Computed values

At the G0W0 from r²SCAN (with r²SCAN's spin-orbit coupling added) level, HfGeO4 (hafnium germanate) (I4_1/amd) shows a theoretical least direct gap by G0W0 with spin-orbit coupling of 6.95 eV and a theoretical excess of the least direct gap over the band gap by G0W0 with spin-orbit coupling of 0.00 eV.

According to G0W0 from r²SCAN (with r²SCAN's spin-orbit coupling added), LuBr3 (lutetium tribromide) (R-3c) has a theoretical least direct gap by G0W0 with spin-orbit coupling of 6.40 eV and a theoretical excess of the least direct gap over the band gap by G0W0 with spin-orbit coupling of 0.24 eV.